Computed values

Q: What does r2SCAN+rVV10 give for monoclinic La4OSb2 (space group P2_1/m)?
A: The mean Bader charge on lanthanum atoms is 1.26 e, the mean Bader charge on antimony atoms is -1.82 e and the mean Bader charge on oxygen atoms is -1.39 e.

Task: estimate the PET-MAD-S 1.6 (machine-learned potential) result for hexagonal C2InV3 (space group P6_3/mmc).
Answer: lowest zone-centre optic mode frequency (negative when imaginary) 64.66 cm-1

Task: estimate the DFT (r2SCAN) result for the orthorhombic GaRuSc(110) surface (space group Imma) (top layer Sc, then RuGa).
Answer: E_vac − EF 3.38 eV

Task: estimate the r2SCAN+rVV10 shifted to the HSE06 gap result for CsK2Bi (space group Fm-3m).
Answer: direct absorption coefficient at 589 nm 19 per μm and ideal solar cell efficiency for a 0.5 μm thick absorber with direct absorption only 30.4 %

Q: What does DFT (r2SCAN) give for orthorhombic AsCaMgPSr (space group Cmc2_1) (remark: signs depend on the cell's orientation)?
A: The d33 coefficient for second-harmonic generation is -9.67 pm/V, the d32 coefficient for second-harmonic generation is 7.73 pm/V and the d31 coefficient for second-harmonic generation is -4.96 pm/V.

Task: estimate the r2SCAN+rVV10 result for orthorhombic Cl5CuGeRb2 (space group Cmc2_1).
Answer: theoretical band-gap energy 1.58 eV

Q: What does r2SCAN with spin–orbit coupling give for electrons in CaLa2O4 (space group Pnma)?
A: The maximum S²σ/τ at 600 K is 12 ×10¹⁰ W/(m K² s) and the maximum S²σ/τ at 900 K is 17 ×10¹⁰ W/(m K² s).

Q: What does DFT (r2SCAN) give for WMoP2Sb2 (space group Cm) (+1.2% biaxial strain in the (001) plane)?
A: The cell length a is 12.19 Å, the unit cell dimension b is 3.325 Å, the lattice constant c is 5.398 Å, the calculated density is 8.886 g/cm^3, the mean NN distance is 2.515 Å and the minimum first-shell coordination distance d_min of W is 2.505 Å.